At the PBEsol with the coupling to phonons level, rhombohedral La$_6$YCd (space group #155) (remark: relaxed again into space group Fm-3m) shows an electronic heat capacity coefficient γ$_{el}$ of 43.96 mJ/(mol K²).
According to PBEsol with the coupling to phonons, Zr4Pd5Sb5 (space group I-4) has an electronic heat capacity coefficient γ$_{el}$ of 13.74 mJ/(mol K²).
According to PBEsol with the coupling to phonons, tetragonal Ti$_3$NbC$_4$ (space group #139) has an electronic heat capacity coefficient γ$_{el}$ of 6.86 mJ/(mol K²).
According to PBEsol with the coupling to phonons, trigonal LaAlGe$_2$ (space group #164) has an electronic heat capacity coefficient γ$_{el}$ of 7.32 mJ/(mol K²).
According to PBEsol with the coupling to phonons, NaCl-type ScO has an electronic heat capacity coefficient γ$_{el}$ of 4.17 mJ/(mol K²).